{"compound": "SrPb3Po4", "space_group": "Pm-3m", "method": "r2SCAN", "isotropic shear modulus μ (Hill approximation) [GPa]": 22.23, "Young's modulus E in the Hill approximation [GPa]": 55.56, "C11 [GPa]": 99.89, "C12 [GPa]": 5.56, "C44 [GPa]": 12.72}
{"compound": "Ti2NiPtCu2Al2", "space_group": "P-4m2", "method": "r2SCAN", "g(E_F) [per eV per atom]": 0.41}